r2SCAN run on GeInSi [I4/mmm] finished: unit cell volume (12 atoms) = 264.5 Å³
r2SCAN+U run on CsF₆K₂Mo [F4̄3m] finished: volume of the conventional unit cell (40 atoms) = 760.4 Å³
r2SCAN+rVV10 run on germanium diselenide (GeSe₂) [P3̄m1] finished: conventional cell volume (3 atoms) = 69.17 Å³, volume per atom = 23.06 Å³
MACE-MPA-0 (machine-learned potential) run on HfTiSiGe [Pm] finished: unit cell volume = 132.6 Å³, number of atoms in the cell = 8, volume per atom = 16.57 Å³